Computed values

- orthorhombic B₁₀C₃Gd₂Hf₅ (Cmmm, #65): r²SCAN volume of the unit cell (40 atoms) 440.0 Å³
- anti-CdCl2-type yttrium hypocarbide: LDA volume of the unit cell (hexagonal axes, Z = 3) 193.4 Å³, volume per atom 21.49 Å³
- hexagonal Rh₃W (P6₃/mmc, #194): r²SCAN volume of the unit cell (8 atoms) 112.3 Å³, volume per atom 14.04 Å³
- tetragonal Mn₂Ti₃W (P4/mmm, #123): r²SCAN volume of the unit cell 92.76 Å³, number of formula units Z 1
- MgGeO3 (R-3c): r²SCAN volume of the unit cell (hexagonal axes, 30 atoms) 326.7 Å³
- trigonal Pt₂SSe₅Sn (P3m1, #156): LDA (remark: doubtful: it relaxed to a cell whose proportions differ from the given one's by over 8%) volume of the unit cell 184.9 Å³, number of atoms in the cell 9
- In2AlN3 (Imm2): PBEsol volume of the unit cell (Z = 2) 163.4 Å³
- orthorhombic C₃NbTa₂ (Immm, #71): PBE volume of the unit cell 134.9 Å³, number of atoms in the cell 12, volume per atom 11.24 Å³
- tetragonal BrCl₂Cu₄I (I-4, #82): PBEsol volume of the unit cell 342.2 Å³, number of formula units Z 2
- tetragonal platinum(IV) fluoride (PtF₄) (I4₁md, #109): BLYP volume of the unit cell (20 atoms) 269.4 Å³
- cubic AgIn₂ (Fm-3m, #225): r²SCAN volume of the unit cell 289.4 Å³, number of atoms in the cell 12
- orthorhombic BCoFe (Fmmm, #69): MACE-MPA-0 (machine-learned potential) volume of the unit cell (Z = 8) 212.7 Å³, volume per atom 8.863 Å³